Calculated properties

- hexagonal MoSe2(0001) covered by hexagonal Sr(0001): r2SCAN+rVV10 with HSE06 band edges (remark: this method failed a lab check: a barrier's change between two metals on one substrate) Ec − EF at the interface 0.436 eV, EF − Ev at the interface 0.965 eV
- rock-salt MgO(100) covered by tetragonal CuAl2(101): r2SCAN+rVV10 with HSE06 band edges (remark: this method failed a lab check: a barrier's change between two metals on one substrate) Ec − EF at the interface 2.65 eV, EF − Ev at the interface 4.05 eV
- Lu5Si3 on Si(001), with segregated Ag: r2SCAN with HSE06 band edges (remark: this method failed its lab check) Ec − EF at the interface 0.26 eV, EF − Ev at the interface 0.86 eV
- orthorhombic GeAsSe(001) covered by fcc Pd(100): r2SCAN+rVV10 with HSE06 band edges (remark: this method failed a lab check: a barrier's change between two metals on one substrate) Ec − EF at the interface 1.11 eV, EF − Ev at the interface 1.17 eV
- tetragonal AgLaOS(103) covered by hexagonal ZrNi3(10-10): r2SCAN+rVV10 with HSE06 band edges (remark: this method failed a lab check: a barrier's change between two metals on one substrate) Ec − EF at the interface 0.537 eV, EF − Ev at the interface 1.86 eV
- YSi deposited on ZnS(110): r2SCAN with HSE06 band edges (remark: this method failed a lab check: a barrier's change between two contacts on one III–V crystal; this method failed a lab check: a barrier's change between two nitrides or other such compounds on Si or Ge) Ec − EF at the interface 1.22 eV, EF − Ev at the interface 2.14 eV
- I4/mmm Hf3Te2(001) on F-43m ZnTe(110): r2SCAN+rVV10 with HSE06 band edges (remark: this method failed a lab check: a barrier's change between two metals on one substrate) Ec − EF at the interface 0.77 eV, EF − Ev at the interface 1.26 eV
- 1L-GaS contacted by HfSiS: r2SCAN+rVV10 with HSE06 band edges (remark: this method failed a lab check: a barrier's change between two contacts, against spectra) Ec − EF at the interface 1.198 eV, EF − Ev at the interface 2.077 eV